DFT results

According to r2SCAN, Cd2Pb3S5 (space group R-3m) has a cell volume V (hexagonal axes) of 719.0 Å³ and a number of atoms in the cell of 30.

At the PBEsol level, cubic perovskite SnCaO3 shows a cell volume V (5 atoms) of 64.93 Å³ and a volume per atom of 12.99 Å³.

At the PBEsol level, Cd4S2SeTe (space group P3m1) shows a cell volume V of 222.9 Å³ and a number of atoms in the cell of 8.

According to r2SCAN+rVV10, CsLi11B2P6O16 (space group Imm2) has a cell volume V of 1845 Å³ and a number of formula units Z of 4.

According to r2SCAN, ZnHg3S2Se2 (space group Cmm2) has a cell volume V of 415.9 Å³ and a number of atoms in the cell of 16.

According to HSE06, NiCo4Sc5 (space group P4/mmm) has a cell volume V (Z = 1) of 164.3 Å³.

According to r2SCAN+rVV10, BiMgBaBr (space group P-3m1) has a cell volume V of 291.8 Å³ and a number of formula units Z of 2.

At the PBEsol level, Hf2Pt2InSb (space group I-42d) shows a cell volume V (Z = 4) of 503.4 Å³.